Calculated properties

crystal & space group & case & method & remark & result \\
\hline
Tm(OH)$_2$Cl & P2$_1$/m & - & r²SCAN+rVV10 & - & C$_V$ at 50 K 18.0 J/(mol K); C$_V$ at 100 K 43.2 J/(mol K); C$_V$ at 200 K 78.0 J/(mol K); C$_V$ at 298 K 98.4 J/(mol K); C$_V$ at 600 K 121.8 J/(mol K); C$_V$ at 1000 K 130.8 J/(mol K) \\
RhCo6 & C2/m & +0.5% biaxial strain in the (001) plane & PBEsol+DMFT & - & Sommerfeld constant 100.24 mJ/(mol K²) \\
Au2ZnAl & C2/m & - & r2SCAN meta-GGA & - & E above hull 60 meV/atom; cohesion energy 3.24 eV atom⁻¹; electronic density of states at the Fermi level N(E$_F$) 0.22 per eV per atom; unrenormalised electronic heat capacity coefficient 2.12 mJ/(mol K²); D$_{calc}$ 12.77 g/cc; energy of formation including the spin-orbit interaction -0.279 eV atom⁻¹ \\
RuTeSe & P2$_1$3 & - & r²SCAN+rVV10, quasi-harmonic to first order, at constant pressure, with the electrons' part, if any & - & heat capacity at constant pressure at 300 K (r2SCAN) 70.5 J/(mol K) \\
CoPdP & P4/nmm & - & r2SCAN meta-GGA & - & C$_V$ at 50 K 15.9 J/(mol K); C$_V$ at 100 K 36.3 J/(mol K); C$_V$ at 200 K 58.2 J/(mol K); C$_V$ at 298 K 66.0 J/(mol K); C$_V$ at 600 K 72.6 J/(mol K); C$_V$ at 1000 K 74.1 J/(mol K) \\
YNiSi & P$\bar{6}$m2 & using the YAuSi cell parameters & PBEsol+DMFT & - & Sommerfeld constant 6.255 mJ/(mol K²) \\
Ba8Mg2In & Immm & - & r2SCAN meta-GGA & - & E above hull 79 meV/atom; cohesion energy 2.09 eV atom⁻¹; electronic density of states at the Fermi level N(E$_F$) 0.70 per eV per atom; unrenormalised electronic heat capacity coefficient 18.3 mJ/(mol K²); D$_{calc}$ 3.95 g/cc \\
Ti$_2$Pd$_2$Au$_2$InAl & P$\bar{4}$m2 & - & r2SCAN meta-GGA & - & E above hull 60 meV/atom; cohesion energy 4.37 eV atom⁻¹; electronic density of states at the Fermi level N(E$_F$) 0.52 per eV per atom; unrenormalised electronic heat capacity coefficient 9.84 mJ/(mol K²); D$_{calc}$ 10.66 g/cc; energy of formation including the spin-orbit interaction -0.582 eV atom⁻¹ \\
Fe$_2$NbSi & Fm$\bar{3}$m & - & r2SCAN meta-GGA & - & E above hull 161 meV/atom; cohesion energy 5.37 eV atom⁻¹; electronic density of states at the Fermi level N(E$_F$) 0.30 per eV per atom; unrenormalised electronic heat capacity coefficient 2.80 mJ/(mol K²); D$_{calc}$ 7.71 g/cc \\
C54 RuAl$_2$ (010) surface & - & 6.0 Å thick layer & PBEsol+DMFT & - & Sommerfeld constant 5.184 mJ/(mol K²) \\
Ta$_2$NbAu$_2$ & I4/mmm & - & r2SCAN meta-GGA & - & E above hull 0.0 meV/atom; cohesion energy 6.02 eV atom⁻¹; electronic density of states at the Fermi level N(E$_F$) 0.63 per eV per atom; unrenormalised electronic heat capacity coefficient 7.40 mJ/(mol K²); D$_{calc}$ 16.03 g/cc; energy of formation including the spin-orbit interaction -0.202 eV atom⁻¹ \\
Co$_2$ZnAl & P4/mmm & - & r2SCAN meta-GGA & - & E above hull 88 meV/atom; cohesion energy 3.84 eV atom⁻¹; electronic density of states at the Fermi level N(E$_F$) 0.44 per eV per atom; unrenormalised electronic heat capacity coefficient 4.16 mJ/(mol K²); D$_{calc}$ 7.57 g/cc \\
amorphous Fe$_{60}$Ge$_{40}$ & - & - & r2SCAN meta-GGA & a learned potential made the glass; some cells are partly ordered & vibrational entropy at 300 K 4.04 k_B per atom; ZPE 31.7 meV/atom \\
Fe$_3$Ni$_3$Pt$_2$ & Pmmm & - & r2SCAN meta-GGA & - & E above hull 0.0 meV/atom; cohesion energy 5.16 eV atom⁻¹; electronic density of states at the Fermi level N(E$_F$) 0.46 per eV per atom; unrenormalised electronic heat capacity coefficient 8.56 mJ/(mol K²); D$_{calc}$ 12.23 g/cc; energy of formation including the spin-orbit interaction -0.240 eV atom⁻¹ \\
Mg$_8$Rh$_2$Ag & Cmmm & - & r2SCAN meta-GGA & - & E above hull 67 meV/atom; cohesion energy 2.72 eV atom⁻¹; electronic density of states at the Fermi level N(E$_F$) 0.45 per eV per atom; unrenormalised electronic heat capacity coefficient 11.7 mJ/(mol K²); D$_{calc}$ 4.07 g/cc \\
cubic Ni$_4$N & - & biaxially strained by -0.8% in the (001) plane & PBEsol+DMFT & - & Sommerfeld constant 27.555 mJ/(mol K²) \\